cubic EuPd5 [F-43m]; GGA-PBEsol; volume 17 Å³ per atom
rhombohedral HfO12S3Zn [R3c]; HSE; electronic permittivity 2.48; refractive index 1.58; birefringence 0.014; reflectance below the gap 0.050; electronic polarisability 19.6 Å³ per formula unit
YMg2Pd4In [R-3m]; r²SCAN; electrons per atom (filled shells, Y 4d) 2.1; band centre from the Fermi level (filled shells, Y 4d) -2.83 eV; electrons per atom (filled shells, Pd 4d) 9.5; band centre from the Fermi level (filled shells, Pd 4d) -3.25 eV; electrons per atom (filled shells, In 5s) 1.2; band centre from the Fermi level (filled shells, In 5s) -6.42 eV
tetragonal SnV3 [P4/mmm], neutral vanadium-on-Sn antisite defect, V-rich case, periodic cell with 32 atoms; GGA-PBEsol; formation energy 0.2 eV